Computed values

- Sr2Mg3Ga2 (C2/m): r2SCAN E_hull 52 meV/atom, cohesive energy of the solid 2.34 eV atom⁻¹, DOS at the Fermi level 0.50 per eV per atom, Sommerfeld constant without mass enhancement 8.26 mJ/(mol K²), ρ 3.39 g cm⁻³
- Ca2Pd2Al3 (C2/m): r2SCAN E_hull 1 meV/atom, cohesive energy of the solid 4.03 eV atom⁻¹, DOS at the Fermi level 0.36 per eV per atom, Sommerfeld constant without mass enhancement 5.95 mJ/(mol K²), ρ 4.34 g cm⁻³
- amorphous Fe52P22Co18B8: r2SCAN (remark: a learned potential made the glass) phonon entropy at 300 K 3.20 k_B per atom, ZPE 44.9 meV/atom
- YNbCo4B4 (P4/mmm): r2SCAN E_hull 42 meV/atom, cohesive energy of the solid 5.89 eV atom⁻¹, DOS at the Fermi level 0.59 per eV per atom, Sommerfeld constant without mass enhancement 14.0 mJ/(mol K²), ρ 7.21 g cm⁻³
- ordered Mo0.5W0.5Co3 (Cmmm): PBEsol+DMFT Sommerfeld coefficient γ 25.452 mJ/(mol K²)
- BiIn2RuO8 (Cmmm): r2SCAN CV at 50 K 40 J/(mol K), CV at 100 K 100 J/(mol K), CV at 200 K 186 J/(mol K), CV at 298 K 233 J/(mol K), CV at 600 K 278 J/(mol K), CV at 1000 K 292 J/(mol K)
- CoCu2Al (C2/m), (010) surface, 4.0 Å film: PBEsol+DMFT Sommerfeld coefficient γ 42.00 mJ/(mol K²)
- V2Fe (I4/mmm): PBEsol+DMFT Sommerfeld coefficient γ 15.939 mJ/(mol K²)
- RuIr3Co2 (P-1): PBEsol+DMFT (remark: not the ground state) Sommerfeld coefficient γ 28.374 mJ/(mol K²)
- TiIrAg2 (P4/mmm): PBEsol+DMFT Sommerfeld coefficient γ 17.824 mJ/(mol K²)
- CGeSi4 (Imm2): r2SCAN lowest q = 0 optical phonon frequency ν_opt (minus sign if imaginary) 112.2 cm⁻¹, direction-averaged CLTE at 300 K 3.138 ×10⁻⁶ K⁻¹, Grüneisen parameter at 300 K 0.553, molar heat capacity at constant pressure and 300 K 116.22 J/(mol K), standard entropy at 298.15 K 112.62 J/(mol K)
- TiTaW4 (Cmmm): PBEsol+DMFT Sommerfeld coefficient γ 9.552 mJ/(mol K²)